Calculations on hexagonal zinc telluride in #186 with DFT (PBEsol) yield a unit cell volume (8 atoms) of 223.5 Å³.
With r2SCAN meta-GGA, we obtain for orthorhombic As2 In5 Sb3 in #44 a unit cell volume of 648.0 Å³ and a number of atoms in the cell of 20.
Calculations on tetragonal Hf1 S8 Ti1 Zr2 in #121 with DFT (PBE) yield a unit cell volume of 492.4 Å³, a number of formula units Z of 2 and a volume per atom of 20.52 Å³.
Calculations on tetragonal Fe2 K1 P2 in #139 with r2SCAN meta-GGA yield a unit cell volume (10 atoms) of 195.5 Å³ and a volume per atom of 19.55 Å³.
With DFT-LDA, we obtain for tetragonal C1 Mo2 N1 Ti2 in #119 a unit cell volume of 146.1 Å³ and a number of atoms in the cell of 12.
With r2SCAN meta-GGA, we obtain for magnetite (Fe3O4) in Fd-3m a unit cell volume (56 atoms) of 583.0 Å³.
Calculations on BaRe2O8 in R-3 with r2SCAN meta-GGA yield a unit cell volume (hexagonal axes, 33 atoms) of 791.7 Å³ and a volume per atom of 23.99 Å³.
Calculations on tetragonal Ca1 Ge1 Mn1 in #129 with r2SCAN+rVV10 yield a unit cell volume (6 atoms) of 126.5 Å³.
Calculations on orthorhombic Mn1 O6 Pd2 Pt1 in #65 with r2SCAN meta-GGA yield a unit cell volume (20 atoms) of 224.7 Å³ and a volume per atom of 11.23 Å³.
Calculations on tetragonal Ag1 Br2 Cl4 Fr2 Sb1 in #139 with r2SCAN+D4 yield a unit cell volume of 645.8 Å³ and a number of atoms in the cell of 20.
Calculations on rhombohedral Cu2 Ir3 in #166 with DFT (PBEsol) yield a unit cell volume (hexagonal axes, 15 atoms) of 198.3 Å³ and a volume per atom of 13.22 Å³.
Calculations on SrCaIr4 in F-43m with r2SCAN meta-GGA yield a unit cell volume of 441.4 Å³ and a number of atoms in the cell of 24.
Calculations on ScOBr in C2/m with DFT-LDA yield a unit cell volume of 445.7 Å³ and a number of atoms in the cell of 24.
Calculations on cubic Ag1 Bi1 Se1 Te1 in #216 with r2SCAN+rVV10 yield a unit cell volume of 1709 Å³, a number of formula units Z of 16 and a volume per atom of 26.71 Å³.
With PET-OMAD-S (machine-learned potential), we obtain for tetragonal Cs2 Mg1 Pb1 S4 in #121 a unit cell volume (16 atoms) of 469.7 Å³.
With rVV10, we obtain for Zr3TeS3Se2 in Cm a unit cell volume (Z = 2) of 466.5 Å³.